- CoRuF6 in R-3: r²SCAN+U C11 55.3 GPa, C12 9.7 GPa, C13 33.1 GPa, C33 87.1 GPa, C44 40.3 GPa, C14 -17.0 GPa
- MgFeF4 in C2/c: r²SCAN+U TN 3.6 K, mean-field transition temperature TMF 7.1 K, Curie–Weiss temperature 3.6 K, bandwidth of the spin-wave dispersion 1.7 meV, maximum magnon velocity 0.17 km s⁻¹, minimum spin-wave velocity 0.05 km s⁻¹
- La2PtZn3 in Pmm2: r2SCAN C11 78.9 GPa, C12 47.2 GPa, C13 54.3 GPa, C22 121 GPa, C23 63.0 GPa, C33 123 GPa
- Ca2AuSb in P4/mmm: r²SCAN+rVV10 450 nm reflectance 45 %, 550 nm reflectance 52 %, 633 nm reflectance 66 %, 650 nm reflectance 67 %
- Li10ZnAgCu2 in C2: optPBE-vdW (remark: doubtful: it includes the strain energy of another functional's geometry) ΔHf -0.08 eV/atom
- Sc2CrVO6 in R3: r²SCAN+U average on-site harmonic force constant for scandium 244 N/m, average on-site harmonic force constant for chromium 340 N/m, average on-site harmonic force constant for vanadium 310 N/m, average on-site harmonic force constant for oxygen 203 N/m
- Be2AgGaSe4 in I-42m: PBEsol C13 56.55 GPa, C33 102.4 GPa, C44 39.84 GPa, Poisson's ratio (Hill) 0.306, polycrystalline P-wave velocity 4.624 km s⁻¹, aggregate shear-wave velocity VS 2.445 km s⁻¹
- Al3BP2As2 in Pmm2: PBEsol (remark: without LO-TO splitting) highest-frequency Γ mode without LO–TO splitting 599 cm-1
- Ta4NiRh in I422: r2SCAN 450 nm reflectance 57 %, 550 nm reflectance 59 %, 633 nm reflectance 61 %, 650 nm reflectance 62 %
- Zr (zirconium) in P63/mmc: r2SCAN 400–700 nm absorption cross section per volume of a sphere in water in the small-particle limit 15 μm²/μm³, 700–1350 nm absorption cross section per volume of a sphere in water in the small-particle limit 4.8 μm²/μm³
- Zr2Pd4Cu3 in C2/m: r2SCAN Im ε_inter at ħω = 3 eV 17, Im ε_inter at ħω = 5 eV 11
- Sr2NiCu3Si2 in P3m1: r2SCAN ΔHf -0.36 eV/atom
- CaGa2B2O7 in R32: SevenNet-l3i5 (machine-learned potential) volume 14.2 Å^3/atom
- CeIr2P2 in P4/nmm: r2SCAN net magnetization 0.00 Bohr magnetons per atom
- SiCl4 (silicon(IV) chloride) in P21/c: r²SCAN+rVV10 3p orbital population per Si atom (occupied states) 1.9, 3p orbital population per Cl atom (occupied states) 5.3, VBM-referenced center of mass of the occupied Cl 3p partial DOS -1.53 eV
- Ag3SbSe4 in Pmn21: HSE06 computed E_gap 0.68 eV
- Sr4PdO6 in R-3c, free carriers (electrons): r²SCAN + spin-orbit coupling thermopower at 300 K for a doping level of 1e+18 cm⁻³ -737 μV K⁻¹, thermopower at 300 K for a doping level of 1e+19 cm⁻³ -538 μV K⁻¹, thermopower at 300 K for a doping level of 1e+20 cm⁻³ -342 μV K⁻¹, thermopower at 300 K for a doping level of 1e+21 cm⁻³ -158 μV K⁻¹
- Ti2W3 in R-3m: r2SCAN net magnetization 0.10 Bohr magnetons per atom
- MgSe2O5 (magnesium diselenite) in Pbcn: r2SCAN splitting of the top two valence bands 0.07 eV
- Mg2Rh4GaGe in P4/mmm: r2SCAN (remark: metallic, and in good metals electrons carry most of the heat) K/μ 1.93, longitudinal acoustic velocity 5.79 km s⁻¹, transverse wave speed cT 3.21 km s⁻¹, average acoustic velocity 3.58 km s⁻¹, Debye characteristic temperature 443 K, minimum phonon thermal conductivity 1.2 W m⁻¹ K⁻¹
- MnCu2Al3 in Cmmm: HISS (remark: doubtful: it relaxed to a cell whose proportions differ from the given one's by over 8%) DOS within ~0.4 eV of EF 0.238 states/eV per atom, maximum local spin moment 3.970 μB
- CaThCl6 in R-3: r²SCAN+rVV10 hull distance 54 meV/atom, cohesive energy Ec 4.67 eV/atom, density ρ 3.44 g cm⁻³, energy of formation including the spin-orbit interaction -2.617 eV/atom
- UHTeBr in R3m: r²SCAN+rVV10 μ_0M_s 0.24 T, degree of spin polarisation at the Fermi energy 100 %
- Sc4In2O9 in P-3c1, O-site vacancy, 6f site at (0.31, 0, 0.25): r²SCAN with HSE06 band edges zero-phonon transition energy for hole capture by the q = +1 defect 3.07 eV, Franck–Condon shift for hole capture at charge +1 1.07 eV, avg. phonon energy (h⁺ capture at q = +1) 52 meV, lower limit on the Huang–Rhys factor for hole capture by a center of charge +1 20.5, classical barrier ΔEb for non-radiative hole capture in the +1 charge state 0.93 eV, peak emission energy Eem for hole capture at charge +1 (if radiative) 2.00 eV